Computed values

[r²SCAN+U+rVV10] VIBr (space group #11): density of states effective mass of holes = 11 m_e, effective density of states in the valence band at 300 K = 8.8e+20 per cm³, spacing between the uppermost valence band and the next one of like spin = 0.00 eV
[r²SCAN+rVV10] TlIrCl6 (space group #5): density of states effective mass of holes = 4.6 m_e, effective density of states in the valence band at 300 K = 2.5e+20 per cm³, splitting of the top two valence bands = 0.17 eV
[r²SCAN+rVV10] LiH6I (space group #71): density of states effective mass of holes = 6.3 m_e, effective density of states in the valence band at 300 K = 4e+20 per cm³, splitting of the top two valence bands = 0.06 eV